First-principles data

crystal; space group; case; functional; remark; result
Mg₄CdSeTe₄; R3̄m; neutral Liᵢ, 30-atom cell; PBEsol; -; maximum atomic displacement in the host lattice 0.231 Å
tantalum manganese boride TaMnB₃; Cmcm; u: 5.7, double counting: fixed, kelvin: 600; PBEsol+DMFT at 600 K with U = 5.7 eV and a fixed double counting, paramagnetic; -; "DMFT gap in the paramagnetic phase 0.0 eV; largest long-time local moment (z component, paramagnetic DMFT) 1.5 Bohr magnetons; maximum root-mean-square z component of the instantaneous local moment in DMFT 2.35 Bohr magnetons"
C54 TiGe2; Fddd; -; PBE; -; "modulus of rigidity (G) 83 GPa; tensile modulus 199 GPa"
RhSbSe; P213; -; r²SCAN; -; average volume per atom 20.1 Å³ per atom
HgAsO₃; P3̄1m; -; PBE; -; magnetic moment per atom 0.00 μB per atom
Al₃P₂Sb; P3m1; -; PBEsol; -; "lowest Γ-point phonon frequency excluding acoustic modes (imaginary reported as negative) 58.34 cm⁻¹; average lattice thermal conductivity at 300 K 25.40 W/(m·K); phonon thermal conductivity perpendicular to the c-axis at 300 K 31.28 W/(m·K); lattice thermal conductivity parallel to c (300 K) 13.64 W/(m·K); mean phonon thermal conductivity κ_ph at 300 K, excluding phonon-isotope scattering 25.63 W/(m·K)"
beryllium chloride BeCl₂; P3₁21; -; PBEsol; doubtful; "α_V/3 (300 K) 23.14 ppm/K; CTE ∥ c at 300 K 7.913 ppm/K"
Ba2TaO3N; Cmcm; -; r²SCAN; -; magnetic moment per atom 0.00 μB per atom
lithium palladium telluride Li₂PdTe; Fm3̄m; -; r²SCAN; -; calculated band gap E_g 0.00 eV
barium manganese sulfide BaMn₂S₂; I4/mmm; -; PBE; -; average volume per atom 18.7 Å³ per atom
rubidium zinc titanium oxide Rb₂ZnTiO₄; Cmc2₁; -; r²SCAN; -; magnetic moment per atom 0.00 μB per atom
C15 Co₂Ti; Fd3̄m; -; PBE; -; "D_calc 7.47 g/cm^3; E_compound − E_competing phases 9 meV per atom; cohesion energy 5.42 eV/atom; DOS at E_F 1.40 per eV per atom"